{"compound": "NiB₂O₄", "space_group": "C2/c", "method": "r2SCANh", "r2SCANh band gap [eV]": 4.68, "ΔE_g (smallest vertical gap minus band gap, r²SCANh) [eV]": 0.05}
{"compound": "Cd₃Cu₂O₅", "space_group": "C2/c", "method": "r2SCANh", "r2SCANh band gap [eV]": 0.78, "ΔE_g (smallest vertical gap minus band gap, r²SCANh) [eV]": 0.33}